Computed values

fresnoite-type Rb2V3O8 by r2SCAN+U => shear modulus 21.4 GPa, Young's modulus 54.9 GPa, Poisson ratio 0.28, density 3.38 g/cm³, hydrostatic bulk modulus 31.2 GPa, universal anisotropy index 2.3
Bi3Ga5O12 (Ia-3d) by r2SCAN => shear modulus 71.7 GPa, Young's modulus 188 GPa, Poisson ratio 0.31, density 7.88 g/cm³, hydrostatic bulk modulus 163 GPa, universal anisotropy index 0.00
Eu4B4O11F2 (C2/c) by r2SCAN => shear modulus 67.9 GPa, Young's modulus 175 GPa, Poisson ratio 0.29, density 6.52 g/cm³, hydrostatic bulk modulus 139 GPa, universal anisotropy index 0.15
NaNb9W4Se2 (P4/mmm) by r2SCAN => shear modulus 39 GPa, Young's modulus 107 GPa